Q: What does DFT-r2SCAN give for Ba2ReN3 (space group Cmce)?
A: The crystallographic density Dx is 7.19 g cm⁻³, the energy relative to competing phases is 75 meV atom⁻¹, the E_coh is 5.15 eV per atom and the electronic DOS g(EF) is 0.39 per eV per atom.

Q: What does r2SCAN+rVV10 give for BaAgP (barium silver phosphide) (space group P63/mmc)?
A: The crystallographic density Dx is 5.95 g cm⁻³, the energy relative to competing phases is -63 meV atom⁻¹ and the E_coh is 3.87 eV per atom.

Task: estimate the r2SCAN+rVV10 result for the Mg-In-Bi compound Mg4In3Bi4 (space group Immm).
Answer: crystallographic density Dx 6.91 g cm⁻³

Q: What does r2SCAN+U+rVV10 give for Fe2Sc2Sb2O9 (space group Pbam)?
A: The crystallographic density Dx is 4.59 g cm⁻³.

Q: What does DFT-r2SCAN give for Rb2Hf5TaN9 (rubidium hafnium tantalum nitride) (space group Cm)?
A: The crystallographic density Dx is 8.85 g cm⁻³ and the E_coh is 6.54 eV per atom.

Task: estimate the r2SCAN+rVV10 result for MgHgSn2P4 (magnesium mercury tin phosphide) (space group I-4).
Answer: crystallographic density Dx 4.88 g cm⁻³, energy relative to competing phases 43 meV atom⁻¹ and E_coh 3.16 eV per atom

Task: estimate the r2SCAN+rVV10 result for a-(SiO2)0.59(GeO2)0.41 (remark: a learned potential made the glass).
Answer: dens. 2.869 g cm⁻³, tensile modulus 62.043 GPa, average cation coordination 4.020, average bond distance 1.674 angstrom and energy of formation from the elements -2.449 eV per atom

Q: What does DFT-r2SCAN give for the Co-Ir compound Co2Ir (space group P-3m1)?
A: The crystallographic density Dx is 13.91 g cm⁻³, the E_coh is 5.44 eV per atom and the electronic DOS g(EF) is 0.91 per eV per atom.

Task: estimate the DFT-r2SCAN result for Li7Nb8O24 (lithium niobium oxide) (space group P1).
Answer: crystallographic density Dx 4.59 g cm⁻³, energy relative to competing phases 41 meV atom⁻¹ and E_coh 6.08 eV per atom

Task: estimate the DFT-r2SCAN result for Cr2NiB2 (chromium nickel boride) (space group Immm).
Answer: crystallographic density Dx 7.058 g cm⁻³, mean NN distance 1.965 angstrom, cell parameter a 3.029 angstrom, b 4.349 angstrom, unit-cell parameter c 6.581 angstrom and average distance d_avg from Ni to the 4 nearest atoms 2.001 angstrom

Task: estimate the r2SCAN+rVV10 result for Sc2ZrAs2Se (space group Immm).
Answer: crystallographic density Dx 5.61 g cm⁻³, energy relative to competing phases 52 meV atom⁻¹, E_coh 5.46 eV per atom and electronic DOS g(EF) 0.40 per eV per atom

Task: estimate the r2SCAN+U result for Mn3MoO6 (space group Ia-3).
Answer: crystallographic density Dx 5.29 g cm⁻³, energy relative to competing phases 38 meV atom⁻¹ and electronic DOS g(EF) 0.12 per eV per atom